{"compound": "CsOH·3H2O", "space_group": "P2_1/c, No. 14", "method": "r²SCAN+rVV10", "energy above hull [meV/atom]": 0.0, "cohesive energy [eV/atom]": 3.60, "density [g/cm³]": 2.78}
{"compound": "Sr3Cr2TiO9", "space_group": "C2, No. 5", "method": "r²SCAN+U", "energy above hull [meV/atom]": 17, "density [g/cm³]": 5.42}